First-principles data

## alpha-Ca(BH₄)₂ (Fddd, no. 70), hole-type charge carriers
r²SCAN + spin-orbit coupling results
300 K Seebeck coefficient when doped to 1e+18 carriers per cubic centimeter: 610 μV K⁻¹
300 K Seebeck coefficient when doped to 1e+19 carriers per cubic centimeter: 415 μV K⁻¹
300 K Seebeck coefficient when doped to 1e+20 carriers per cubic centimeter: 235 μV K⁻¹
300 K Seebeck coefficient when doped to 1e+21 carriers per cubic centimeter: 94 μV K⁻¹

## rhombohedral Li₈PtO₆ (R3̄, no. 148), hole-type charge carriers
HSE06 + spin-orbit coupling results
remark: The holes are so heavy that they may hop rather than move in bands, which the calculation assumes
300 K Seebeck coefficient when doped to 1e+18 carriers per cubic centimeter: 787 μV K⁻¹
300 K Seebeck coefficient when doped to 1e+19 carriers per cubic centimeter: 589 μV K⁻¹
300 K Seebeck coefficient when doped to 1e+20 carriers per cubic centimeter: 390 μV K⁻¹
300 K Seebeck coefficient when doped to 1e+21 carriers per cubic centimeter: 194 μV K⁻¹

## triclinic BiNbO₄, hole-type charge carriers
HSE06 + spin-orbit coupling results
300 K Seebeck coefficient when doped to 1e+18 carriers per cubic centimeter: 599 μV K⁻¹
300 K Seebeck coefficient when doped to 1e+19 carriers per cubic centimeter: 401 μV K⁻¹
300 K Seebeck coefficient when doped to 1e+20 carriers per cubic centimeter: 204 μV K⁻¹
300 K Seebeck coefficient when doped to 1e+21 carriers per cubic centimeter: 38 μV K⁻¹

## diaspore (AlO(OH)) (Pnma), electrons
HSE06 + spin-orbit coupling results
300 K Seebeck coefficient when doped to 1e+18 carriers per cubic centimeter: -376 μV K⁻¹
300 K Seebeck coefficient when doped to 1e+19 carriers per cubic centimeter: -188 μV K⁻¹
300 K Seebeck coefficient when doped to 1e+20 carriers per cubic centimeter: -56 μV K⁻¹